DFT results

r2SCAN gives rock-salt-derived Mg2NbN3 (#12) a density of 4.88 g/cm³, an energy above competing phases of 17 meV/atom and a cohesive energy of 5.26 eV/atom. r2SCAN gives AlVO4 (#186) a density of 1.88 g/cm³. r2SCAN gives Zr3C2Bi2 (#166) a density of 8.33 g/cm³, an energy above competing phases of -33 meV/atom, a cohesive energy of 6.05 eV/atom and a states at Fermi level of 0.22 per eV per atom. r2SCAN predicts that Hf3Rh2C2 (#139) has a density of 12.83 g/cm³, an energy above competing phases of 34 meV/atom, a cohesive energy of 7.43 eV/atom and a states at Fermi level of 0.19 per eV per atom. r2SCAN predicts that Hf3Ti7Ga3Sb3 (#189) has a density of 8.17 g/cm³, an energy above competing phases of 45 meV/atom, a cohesive energy of 4.81 eV/atom and a states at Fermi level of 0.52 per eV per atom. r2SCAN predicts that Cd4TeS3 (#215) has a density of 5.056 g/cm³, a mean distance to the nearest neighbour of 2.597 Å, a lattice constant a of 6.047 Å, a mean distance from Te to its 4 nearest neighbours of 2.770 Å and a mean distance from S to its 4 nearest neighbours of 2.572 Å. r2SCAN+rVV10 predicts that PtGeS (#31) has a density of 9.49 g/cm³ and a cohesive energy of 5.07 eV/atom. r2SCAN predicts that MgRhIn4 (#140) has a density of 7.50 g/cm³, an energy above competing phases of 10 meV/atom, a cohesive energy of 3.09 eV/atom and a states at Fermi level of 0.43 per eV per atom. r2SCAN predicts that Au2AgGa (Pmc21) has a density of 13.35 g/cm³, an energy above competing phases of 22 meV/atom, a cohesive energy of 3.27 eV/atom and a states at Fermi level of 0.25 per eV per atom. r2SCAN gives ScCoNiSn (#216) a density of 7.68 g/cm³, an energy above competing phases of 20 meV/atom, a cohesive energy of 4.61 eV/atom and a states at Fermi level of 0.22 per eV per atom. r2SCAN+rVV10 predicts that In2AlP3 (#44) has a density of 4.09 g/cm³, an energy above competing phases of 5 meV/atom and a cohesive energy of 3.75 eV/atom. r2SCAN gives Co4Ga3Ge (#123) a density of 9.16 g/cm³.